Crystal	Symmetry	Functional	Refractive index at 589 nm in a direction 50° from the a axis	Refractive index at 589 nm nearly normal to the bc plane	n(589 nm) at 37° from c
Ag$_2$SSe$_3$SnSr	No. 1	r2SCAN+rVV10 shifted to the HSE06 gap	2.76	3.13	3.18